Calculations on Rb2MnF5 (P4/mmm, #123) with r²SCAN+U yield a volume of 18.9 Å³/atom.